When electrons in sulvanite copper niobium selenide (#215) is calculated with r2SCAN + SOC, the Seebeck coefficient S at T = 600 K and doping concentration 1e+18 cm⁻³ is -695 μV K⁻¹, the Seebeck coefficient S at T = 600 K and doping concentration 1e+19 cm⁻³ is -497 μV K⁻¹, the Seebeck coefficient S at T = 600 K and doping concentration 1e+20 cm⁻³ is -301 μV K⁻¹ and the Seebeck coefficient S at T = 600 K and doping concentration 1e+21 cm⁻³ is -120 μV K⁻¹.
We ran r2SCAN on Pt₂NiAl (#225) and found that its magnitude of the spin contribution to the nickel magnetic moment in the presence of SOC is 0.50 μB and its net spin magnetisation including spin-orbit coupling is 0.41 μB per formula unit.
When electrons in AuIn₅S₈ (#216) is calculated with HSE06 + SOC, the Seebeck coefficient S at T = 300 K and doping concentration 1e+18 cm⁻³ is -228 μV K⁻¹, the Seebeck coefficient S at T = 300 K and doping concentration 1e+19 cm⁻³ is -79 μV K⁻¹ and the Seebeck coefficient S at T = 300 K and doping concentration 1e+20 cm⁻³ is -22 μV K⁻¹.
When KCuS (#62) is calculated with r2SCAN+rVV10, the K_0 is 20 GPa.